| crystal | symmetry | theory | remark | result |
|---|---|---|---|---|
| trigonal GaSnSbO6 | P-31c | DFT-r2SCAN | - | unit cell volume (18 atoms) 198.2 Å³ |
| cubic MgCr2O4 (magnesium chromite) | Fd-3m | SevenNet-0 (machine-learned potential) | not the ground state | unit cell volume (Z = 8) 610.3 Å³ |
| tetragonal Cs2AtBr7 | I4/mmm | r2SCAN+rVV10 | - | unit cell volume (Z = 2) 831.6 Å³ |
| Co3Cu4 | R3m | MEAM (force field) | - | conventional cell volume (hexagonal axes) 242.6 Å³; number of formula units Z 3; volume per atom 11.55 Å³ |
| monoclinic intermetallic Sr2MgAlIn2 | Cm | MACE-MPA-0 (machine-learned potential) | - | volume of the unit cell 348.3 Å³; number of formula units Z 2 |
| Ta4GeSi | P4/mcc | DFT-r2SCAN | - | cell volume 196.4 Å³; number of atoms in the cell 12 |
| monoclinic intermetallic Pt5Cu7 | Cm | SevenNet-0 (machine-learned potential) | - | cell volume (24 atoms) 323.3 Å³ |
| tetragonal ordered Mg0.25Cd0.25Zn0.5 | I-4m2 | SOGGA11 | - | cell volume V (8 atoms) 156.0 Å³ |
| CaRhBi | P-62m | DFT-r2SCAN | - | cell volume 204.5 Å³; number of atoms in the cell 9 |
| tetragonal NaIn3Sb2Te2 | P-4m2 | SCAN+rVV10 | - | cell volume 288.7 Å³; number of atoms in the cell 8; volume per atom 36.09 Å³ |
| tetragonal BaO (barium monoxide) | P4_2/mnm | PET-OMAD-S (machine-learned potential) | - | unit cell volume (8 atoms) 214.2 Å³ |
| cubic InSnSb (indium tin antimonide) | F-43m | rMS-RPBEl | - | volume of the unit cell (Z = 4) 384.3 Å³ |
| orthorhombic intermetallic TaMo | Cmmm | SevenNet-l3i5 (machine-learned potential) | - | unit-cell volume 68.01 Å³; number of atoms in the cell 4; volume per atom 17.00 Å³ |
| YRuGaSb3 | P4/nmm | r2SCAN+rVV10 | - | volume of the unit cell 280.9 Å³; number of formula units Z 2 |
| monoclinic Ba3RhAs3 (barium rhodium arsenide) | C2/m | DFT-r2SCAN | - | conventional cell volume (28 atoms) 815.1 Å³; volume per atom 29.11 Å³ |
| TiSi6C7 | R3m | DFT-PBEsol | - | unit cell volume (hexagonal axes) 449.2 Å³; number of atoms in the cell 42; volume per atom 10.69 Å³ |